We ran r2SCAN with HSE06 band edges on Eu on AlGaSb2(110) (remark: this method failed a lab check: a barrier's change between two contacts on one III–V crystal; this method failed a lab check: a barrier's change between two nitrides or other such compounds on Si or Ge) and found that its n-type SBH is 0.26 eV and its p-type SBH is 0.59 eV.
We ran HSE06 on the (11-20) facet of Fe5Pt (R-3m, #166) (7.7 Å thick film) (remark: not the ground state; doubtful: it includes the strain energy of another functional's geometry) and found that its surface formation energy is 0.14 J m⁻².
We ran r²SCAN on Pd4Pt4Sb (I4/mmm, #139) and found that its plasma frequency is 5.01 eV, its rms Fermi velocity ⟨v_F²⟩^(1/2) is 4.01 ×10⁵ m/s, its bulk resistivity × electron mean free path is 9.08 ×10⁻¹⁶ Ω m², its minimum plasma frequency is 4.80 eV, its max. plasma freq. is 5.41 eV and its ρ × λ (best axis) is 7.79 ×10⁻¹⁶ Ω m².
We ran r²SCAN on Y3InO6 (Cmc2_1, #36) (evaluated at temperature T = 300 K) and found that its frequency at 50% cumulative lattice thermal conductivity is 64 cm⁻¹ and its frequency at 90% cumulative lattice thermal conductivity is 203 cm⁻¹.
We ran r²SCAN on Ba4MgAu3 (Pmm2, #25) and found that its principal EFG component V_zz at the Mg site is 1.30 ×10²¹ V/m², its Mg quadrupolar asymmetry parameter η_Q is 0.55, its abs(C_Q) for Mg is 6.26 MHz and its maximum magnesium nuclear quadrupole resonance (NQR) frequency is 1.78 MHz.
When RbSe3S (P-1, #2) is calculated with r2SCAN+rVV10, the distance to the convex hull is 77 meV/atom, the E_coh is 2.83 eV per atom and the mass density is 3.73 g/cm3.
We ran r²SCAN on ZrPtZn2 (F-43m, #216) and found that its shear modulus G is 27.1 GPa, its Young modulus is 76.6 GPa, its Poisson's ratio (μ) is 0.41, its mass density is 10.7 g/cm3, its bulk modulus B is 150 GPa and its universal anisotropy is 4.0.
We ran r²SCAN on Ca2Ge7O16 (P-4b2, #117) and found that its one-dimensional r.m.s. amplitude of vibration of calcium atoms at 0 K is 0.049 Å, its one-dimensional r.m.s. amplitude of vibration of germanium atoms at 0 K is 0.035 Å and its one-dimensional r.m.s. amplitude of vibration of oxygen atoms at 0 K is 0.055 Å.
We ran r2SCAN with HSE06 band edges on a nitrogen-on-oxygen substitution in indium gallium zinc oxide (R3m, #160) (lattice site 3a (0 0 0.1), growth environment most favourable for its incorporation) and found that its defect formation energy of the +1 charge state for E_F at the valence band edge is 1.55 eV, its defect formation energy of the 0 charge state for E_F at the valence band edge is 2.06 eV and its defect formation energy of the -1 charge state for E_F at the valence band edge is 4.45 eV.
We ran r²SCAN on Pd5Ge (C2/m, #12) and found that its stiffness coefficient c11 is 274 GPa, its stiffness coefficient c12 is 117 GPa, its stiffness coefficient c13 is 132 GPa, its stiffness coefficient c22 is 242 GPa, its stiffness coefficient c23 is 154 GPa and its stiffness coefficient c33 is 218 GPa.
When RbSr5Cr8P8 (Amm2, #38) is calculated with r2SCAN+rVV10, the mean atomic volume is 22.3 A^3/atom.
When Ti3Zn2O (P4_132, #213) is calculated with r²SCAN, the Ti atomic magnetic moment μ(Ti) is 0.32 Bohr magnetons.
We ran r2SCAN+rVV10 on LiSi2As3 (Cmc2_1, #36) and found that its net magnetic moment μ is 0.00 μB per atom.
When Sr2Ag4ZnAl3 (P-4m2, #115) is calculated with r²SCAN, the ρλ along the worst axis is 18.9 ×10⁻¹⁶ Ω m².
When CdAlSbTe (R3m, #160) is calculated with derived from first-order quasi-harmonic phonons in HSE06 (with r2SCAN's k-mesh correction), the absolute difference between the HSE06 mean linear thermal expansion coefficient at room temperature and 17 × 10⁻⁶/K is 11.55 10⁻⁶/K.
When Sr3In3Sn8 (Immm) is calculated with r²SCAN, the ε_1 at 633 nm is -12 and the ε_2 at 633 nm is 25.
When Sn4AsSbBr2 (P2/m, #10) is calculated with PBEsol, the bulk elastic modulus is 42 GPa.
When niobium oxide diiodide (C2, #5) is calculated with r2SCAN+rVV10, the bulk elastic modulus is 30 GPa.
When Ba2Mn2PO3F7 (P2_1/c, #14) is calculated with r2SCAN+U, the net magnetic moment μ is 0.00 μB per atom.
We ran r²SCAN on Li3CaReN3 (R-3, #148) and found that its Bader partial charge averaged over Li sites is 0.86 e, its Bader partial charge averaged over Ca sites is 1.48 e, its Bader partial charge averaged over Re sites is 1.24 e and its Bader partial charge averaged over N sites is -1.77 e.
We ran r²SCAN on HoCu4In (F-43m, #216) and found that its reflectance at a wavelength of 450 nm is 62 %, its reflectance at a wavelength of 550 nm is 71 %, its reflectance at a wavelength of 633 nm is 74 % and its reflectance at a wavelength of 650 nm is 74 %.
We ran r²SCAN on ZnSb2O4 (P42/mbc) (at 300 K) and found that its 50% thermal conductivity accumulation frequency at 100 nm grain size is 60 cm⁻¹ and its 90% thermal conductivity accumulation frequency at 100 nm grain size is 333 cm⁻¹.
We ran r²SCAN on Mg2Ni5GaB2 (P4/mbm) and found that its number of 2p electrons per boron atom in filled states is 2.9 and its E_F-referenced center of mass of the occupied B 2p partial DOS is -4.67 eV.
When RbCeTiSe4 (P21/m) is calculated with r2SCAN+rVV10, the number of 4p electrons per rubidium atom in filled states is 6.0, the Rb 4p-band center vs. VBM (occupied states) is -11.03 eV, the number of 5d electrons per cerium atom in filled states is 1.7, the number of 4f electrons per cerium atom in filled states is 1.2, the Ce 4f-band center vs. VBM (occupied states) is -0.19 eV and the number of 3d electrons per titanium atom in filled states is 2.7.